compound  symmetry  functional  result
HgCdTe2  I-42d  r2SCAN+rVV10  mean force-constant self-term for Hg 62 N/m; mean force-constant self-term for Cd 75 N/m; mean force-constant self-term for Te 104 N/m
CeMnAs2O8  #119  r2SCAN+U  mean force-constant self-term for Ce 290 N/m; mean force-constant self-term for Mn 77 N/m; mean force-constant self-term for As 753 N/m; mean force-constant self-term for O 243 N/m
In2PtCa  #63  r2SCAN meta-GGA  mean force-constant self-term for Ca 60 N/m; mean force-constant self-term for Pt 110 N/m; mean force-constant self-term for In 94 N/m
Sr2TmSbO6  P21/c  r2SCAN meta-GGA  mean force-constant self-term for Sr 105 N/m; mean force-constant self-term for Tm 289 N/m; mean force-constant self-term for Sb 602 N/m; mean force-constant self-term for O 190 N/m
cubic Nd2O3  -  r2SCAN meta-GGA  mean force-constant self-term for Nd 223 N/m; mean force-constant self-term for O 141 N/m
InVO(PO4)  P-1  r2SCAN+U  mean force-constant self-term for In 150 N/m; mean force-constant self-term for V 330 N/m; mean force-constant self-term for P 977 N/m; mean force-constant self-term for O 314 N/m
AuAgK2Te2  #187  r2SCAN+rVV10  mean force-constant self-term for K 29 N/m; mean force-constant self-term for Ag 60 N/m; mean force-constant self-term for Au 53 N/m; mean force-constant self-term for Te 90 N/m
RhMgF6  #149  r2SCAN meta-GGA  mean force-constant self-term for Mg 152 N/m; mean force-constant self-term for Rh 751 N/m; mean force-constant self-term for F 140 N/m
BaAl2S4  Cccm  r2SCAN+rVV10  mean force-constant self-term for Ba 69 N/m; mean force-constant self-term for Al 216 N/m; mean force-constant self-term for S 144 N/m
Zn3Hf3N  #227  r2SCAN meta-GGA  mean force-constant self-term for Hf 184 N/m; mean force-constant self-term for Zn 105 N/m; mean force-constant self-term for N 204 N/m
Ti2MnBa3O9  #186  r2SCAN+U  mean force-constant self-term for Ba 119 N/m; mean force-constant self-term for Mn 405 N/m; mean force-constant self-term for Ti 332 N/m; mean force-constant self-term for O 173 N/m
Bi2Sr2O7  #74  r2SCAN meta-GGA  mean force-constant self-term for Sr 101 N/m; mean force-constant self-term for Bi 446 N/m; mean force-constant self-term for O 162 N/m